First-principles data

When Rb₂TeI₆ (#225) is calculated with DFT (LDA), the unit cell volume (36 atoms) is 1428 Å³.

When defect chalcopyrite CdIn2Te4 (I-4) is calculated with CHGNet 0.3.0 (machine-learned potential), the cell volume V is 547.7 Å³ and the number of atoms in the cell is 14.

We ran DFT (r2SCAN) on CsAlO2 (Fd-3m) and found that its unit cell volume is 536.6 Å³ and its number of atoms in the cell is 32.

When YAgCu₄O₈ (#82) is calculated with DFT (r2SCAN), the conventional cell volume is 303.5 Å³ and the number of atoms in the cell is 28.